Simulation summary

We ran r²SCAN+rVV10 on OF$_{2}$ in #44 and found that its conventional cell volume is 83.34 Å³, its number of formula units Z is 2 and its volume per atom is 13.89 Å³.

We ran r²SCAN+rVV10 on K$_{3}$Re$_{2}$NCl$_{10}$ in #139 and found that its conventional cell volume (Z = 2) is 826.9 Å³.

When C$_{7}$H$_{6}$N$_{4}$NiS$_{2}$ in #14 is calculated with r²SCAN+rVV10, the conventional cell volume (Z = 4) is 1049 Å³ and the volume per atom is 13.11 Å³.

We ran PBEsol on Co2GeS4 in I-42m and found that its conventional cell volume (Z = 2) is 252.0 Å³.

When HfZr$_{3}$InBi in #38 is calculated with r2SCAN, the conventional cell volume (12 atoms) is 273.9 Å³.

We ran PET-OMat-S+D3(BJ) (machine-learned potential) on W$_{3}$MoS$_{4}$Se$_{4}$ in #25 and found that its conventional cell volume is 224.4 Å³ and its number of atoms in the cell is 12.

We ran SevenNet-0 (machine-learned potential) on HfPtNi$_{4}$ in #216 and found that its conventional cell volume is 307.9 Å³ and its number of formula units Z is 4.

When TiAuAl in #107 is calculated with PET-MAD-S 1.6 (machine-learned potential), the conventional cell volume is 97.69 Å³ and the number of atoms in the cell is 6.

When InBPAs in #6 is calculated with MACE-MPA-0 (machine-learned potential), the conventional cell volume is 155.8 Å³ and the number of formula units Z is 2.

When RbLiCdS$_{2}$ in #12 is calculated with r2SCAN, the conventional cell volume is 520.8 Å³ and the number of formula units Z is 4.

We ran PBE on TiCoGa$_{5}$ in #123 and found that its conventional cell volume is 108.3 Å³, its number of atoms in the cell is 7 and its volume per atom is 15.47 Å³.

When InN in #194 is calculated with r2SCAN, the conventional cell volume is 51.85 Å³ and the number of formula units Z is 2.

We ran r2SCAN on Ce2Ir4GeSi3 in P-4m2 and found that its conventional cell volume is 173.1 Å³ and its number of atoms in the cell is 10.

When Pt$_{2}$Si in #139 is calculated with PBEsol, the conventional cell volume (Z = 2) is 91.80 Å³.

We ran r²SCAN+rVV10 on Sr$_{3}$CaBi$_{12}$ in #123 and found that its conventional cell volume is 500.0 Å³ and its number of atoms in the cell is 16.

When ZnNi3B2 in No. 12 is calculated with r2SCAN, the conventional cell volume (Z = 4) is 220.3 Å³ and the volume per atom is 9.180 Å³.

When Fe$_{3}$AlGe$_{2}$ in #123 is calculated with PBEsol, the conventional cell volume is 69.67 Å³ and the number of formula units Z is 1.

When Na$_{2}$O in #224 is calculated with LDA, the conventional cell volume (6 atoms) is 118.3 Å³.

We ran PBEsol on LaSbIn$_{2}$O$_{6}$ in #164 and found that its conventional cell volume (10 atoms) is 150.2 Å³.

When Ru$_{2}$GeSi in #4 is calculated with PBEsol, the conventional cell volume is 107.8 Å³, the number of formula units Z is 2 and the volume per atom is 13.48 Å³.

When AuCu$_{3}$In$_{4}$ in #10 is calculated with PET-OMAD-S (machine-learned potential), the conventional cell volume is 154.2 Å³ and the number of formula units Z is 1.

When Cs2KScBr6 in I4/m is calculated with r²SCAN+rVV10, the conventional cell volume (Z = 2) is 732.0 Å³.

When Lu$_{2}$TiNbO$_{7}$ in #8 is calculated with r2SCAN, the conventional cell volume is 325.8 Å³ and the number of atoms in the cell is 22.

When AlNb$_{2}$Mo$_{3}$Co$_{7}$ in #160 is calculated with PBEsol, the conventional cell volume (hexagonal axes) is 487.7 Å³ and the number of formula units Z is 3.

We ran r2SCAN on Li$_{2}$AgPS$_{4}$ in #121 and found that its conventional cell volume is 318.3 Å³, its number of atoms in the cell is 16 and its volume per atom is 19.89 Å³.

We ran PBEsol on AuIn3 in I4/mmm and found that its conventional cell volume (Z = 2) is 179.8 Å³.

When Ni$_{12}$AlAs$_{3}$ in #123 is calculated with HSEsol, the conventional cell volume (16 atoms) is 171.1 Å³.

When Ag$_{4}$Cu$_{3}$In$_{3}$ in #38 is calculated with PBEsol, the conventional cell volume is 342.6 Å³ and the number of atoms in the cell is 20.

When CuZnTlSb2 in Pmmm is calculated with PET-MAD-S 1.6 (machine-learned potential), the conventional cell volume (Z = 1) is 126.1 Å³.

When PbFCl-type SmOCl is calculated with PBEsol, the conventional cell volume is 103.1 Å³, the number of formula units Z is 2 and the volume per atom is 17.18 Å³.

We ran r²SCAN0 on CaH$_{2}$ in #225 and found that its conventional cell volume (12 atoms) is 159.2 Å³.

When ZnIn$_{2}$Te$_{4}$ in #111 is calculated with PBEsol, the conventional cell volume (Z = 1) is 230.4 Å³ and the volume per atom is 32.91 Å³.